Simulation summary

r2SCAN gives Sc6RuZn5 (space group Cmmm) an imaginary part of the dielectric constant due to interband transitions at 0.5 eV of 55, an imaginary part of the dielectric constant due to interband transitions at 0.75 eV of 21, an imaginary part of the dielectric constant due to interband transitions at 1 eV of 11, an imaginary part of the dielectric constant due to interband transitions at 1.25 eV of 12, an imaginary part of the dielectric constant due to interband transitions at 1.5 eV of 15 and an imaginary part of the dielectric constant due to interband transitions at 2 eV of 17.

r2SCAN gives Ho6Mn23 (space group Fm-3m) an imaginary part of the dielectric constant due to interband transitions at 3 eV of 11 and an imaginary part of the dielectric constant due to interband transitions at 5 eV of 6.8.